[r²SCAN] SrAs2O6 [P6_3/mcm, No. 193], at T = 300 K: median phonon group velocity (heat-carrying modes, κ_max direction) = 2.9 km/s, median relaxation time τ of the heat carriers in the direction of maximum thermal conductivity = 13 ps
[r²SCAN+rVV10] InTe [P-6m2, No. 187], at T = 600 K: median phonon group velocity (heat-carrying modes, κ_max direction) = 1.2 km/s, median relaxation time τ of the heat carriers in the direction of maximum thermal conductivity = 21 ps
[r²SCAN+rVV10] ScPSe2S2 [P-1], at 300 K: median phonon group velocity (heat-carrying modes, κ_max direction) = 1.8 km/s, median relaxation time τ of the heat carriers in the direction of maximum thermal conductivity = 13 ps
[r²SCAN] Cu2ZnO4 [I41/amd], at 300 K: median velocity of phonons carrying heat along the worst-conducting direction = 1.8 km/s, median phonon scattering time for heat-carrying modes in the direction of poorest heat conduction = 50 ps
[r²SCAN] Ca2BN2H [Pnma, No. 62], at T = 300 K: median phonon group velocity (heat-carrying modes, κ_max direction) = 2.6 km/s, median relaxation time τ of the heat carriers in the direction of maximum thermal conductivity = 3.6 ps
[r²SCAN] Mg7Si8O22(O2) [C2/m, No. 12], at T = 600 K: median velocity of phonons carrying heat along the worst-conducting direction = 1.7 km/s, median phonon scattering time for heat-carrying modes in the direction of poorest heat conduction = 1.1 ps
[r²SCAN] Ba2CaB6O12 [R-3c, No. 167], at T = 300 K: v_median of heat-carrying phonons = 2.9 km/s
[r²SCAN+rVV10] RbSn4S8 [C2/m], at 300 K: median velocity of phonons carrying heat along the worst-conducting direction = 1.0 km/s, median phonon scattering time for heat-carrying modes in the direction of poorest heat conduction = 16 ps